First-principles data

With r2SCAN+rVV10, we obtain for PtAsTe4 (space group C2/m, #12) an electrons per atom (filled shells, Te 5s) of 1.9, a band centre from the Fermi level (filled shells, Te 5s) of -11.67 eV, an electrons per atom (filled shells, Te 5p) of 4.1 and a band centre from the Fermi level (filled shells, Te 5p) of -3.51 eV.

With r2SCAN+rVV10, we obtain for Ba6Ge2NF (space group P2_1/c, #14) an electrons per atom (filled shells, N 2p) of 4.8, a band centre from the valence band top (filled shells, N 2p) of -1.74 eV, an electrons per atom (filled shells, F 2p) of 5.7 and a band centre from the valence band top (filled shells, F 2p) of -6.95 eV.

With r2SCAN meta-GGA, we obtain for V4W5Cr (space group P4/mmm, #123) an electrons per atom (filled shells, V 3d) of 3.9, a band centre from the Fermi level (filled shells, V 3d) of -1.66 eV, an electrons per atom (filled shells, W 5d) of 5.0, a band centre from the Fermi level (filled shells, W 5d) of -2.33 eV, an electrons per atom (filled shells, Cr 3d) of 5.2 and a band centre from the Fermi level (filled shells, Cr 3d) of -2.02 eV.

With r2SCAN+rVV10, we obtain for C14H10O2 (space group P-1, #2) an electrons per atom (filled shells, C 2p) of 2.8, a band centre from the valence band top (filled shells, C 2p) of -4.87 eV, an electrons per atom (filled shells, H 1s) of 0.7, a band centre from the valence band top (filled shells, H 1s) of -5.50 eV, an electrons per atom (filled shells, O 2p) of 4.4 and a band centre from the valence band top (filled shells, O 2p) of -4.12 eV.

With r2SCAN meta-GGA, we obtain for YMnInS3 (space group Cmcm, #63) an electrons per atom (filled shells, Y 4d) of 1.8, an electrons per atom (filled shells, Mn 3d) of 5.3, a band centre from the valence band top (filled shells, Mn 3d) of -2.75 eV, an electrons per atom (filled shells, In 5s) of 1.9, a band centre from the valence band top (filled shells, In 5s) of -2.92 eV and an electrons per atom (filled shells, In 5p) of 0.9.

Calculations on VCr2Mn (space group Immm, #71) with r2SCAN meta-GGA yield an electrons per atom (filled shells, V 3d) of 3.9, a band centre from the Fermi level (filled shells, V 3d) of -1.74 eV, an electrons per atom (filled shells, Cr 3d) of 5.1, a band centre from the Fermi level (filled shells, Cr 3d) of -2.26 eV, an electrons per atom (filled shells, Mn 3d) of 5.7 and a band centre from the Fermi level (filled shells, Mn 3d) of -2.82 eV.

With r2SCAN meta-GGA, we obtain for SrCaAu2Ge2 (space group P-3m1, #164) an electrons per atom (filled shells, Au 5d) of 9.7, a band centre from the Fermi level (filled shells, Au 5d) of -4.82 eV, an electrons per atom (filled shells, Ge 4s) of 1.7, a band centre from the Fermi level (filled shells, Ge 4s) of -8.35 eV, an electrons per atom (filled shells, Ge 4p) of 3.6 and a band centre from the Fermi level (filled shells, Ge 4p) of -2.27 eV.

Calculations on MnCo4Ga5 (space group P4/mmm, #123) with r2SCAN meta-GGA yield an electrons per atom (filled shells, Mn 3d) of 5.8, a band centre from the Fermi level (filled shells, Mn 3d) of -2.53 eV, an electrons per atom (filled shells, Co 3d) of 8.0, a band centre from the Fermi level (filled shells, Co 3d) of -1.82 eV, an electrons per atom (filled shells, Ga 4s) of 1.1 and a band centre from the Fermi level (filled shells, Ga 4s) of -7.74 eV.

With r2SCAN meta-GGA, we obtain for MgPtAl3 (space group P21/m) an electrons per atom (filled shells, Pt 5d) of 9.1, a band centre from the Fermi level (filled shells, Pt 5d) of -4.65 eV, an electrons per atom (filled shells, Al 3p) of 2.4 and a band centre from the Fermi level (filled shells, Al 3p) of -3.84 eV.

Calculations on La4Sb2PN2 (space group C2/m) with r2SCAN+rVV10 yield an electrons per atom (filled shells, Sb 5p) of 3.6, a band centre from the Fermi level (filled shells, Sb 5p) of -1.80 eV, an electrons per atom (filled shells, P 3p) of 3.8, a band centre from the Fermi level (filled shells, P 3p) of -1.31 eV, an electrons per atom (filled shells, N 2p) of 3.8 and a band centre from the Fermi level (filled shells, N 2p) of -1.78 eV.

Calculations on YRh3P (space group I4mm, #107) with r2SCAN meta-GGA yield an electrons per atom (filled shells, Y 4d) of 1.9, a band centre from the Fermi level (filled shells, Y 4d) of -2.59 eV, an electrons per atom (filled shells, Rh 4d) of 8.3, a band centre from the Fermi level (filled shells, Rh 4d) of -2.54 eV, an electrons per atom (filled shells, P 3p) of 3.3 and a band centre from the Fermi level (filled shells, P 3p) of -5.17 eV.

With r2SCAN meta-GGA, we obtain for ZrTi2PdO (space group I4/mcm) an electrons per atom (filled shells, O 2p) of 4.9 and a band centre from the Fermi level (filled shells, O 2p) of -7.79 eV.